First-principles data

1. HfZrGe2O8 (Cm): HSE03 lowest zone-center optical phonon frequency (negative if imaginary) 92.25 cm^-1
2. C34H18O20Sr5 (P-1): r2SCAN+rVV10 enthalpy of formation -0.89 eV atom⁻¹